First-principles data

Compound  Space group  Theory  Net moment per formula unit [μB]
Rh2PdNiO6  R3  r2SCAN+U  0.00